At the r2SCAN+rVV10 with HSE06 band edges level, the orthorhombic HfGeTe4 (010)/orthorhombic Bi2TeO6 (010) heterojunction shows a band offset VBM(HfGeTe4) − VBM(Bi2TeO6) of 2.64 eV and a band offset CBM(HfGeTe4) − CBM(Bi2TeO6) of 0.321 eV.

At the r2SCAN+rVV10 with HSE06 band edges level, the hexagonal PrBr3 (10-10)/rhombohedral Th3N4 (0001) heterojunction (remark: 4f levels left out) shows a band offset VBM(PrBr3) − VBM(Th3N4) of -3.01 eV and a band offset CBM(PrBr3) − CBM(Th3N4) of -0.93 eV.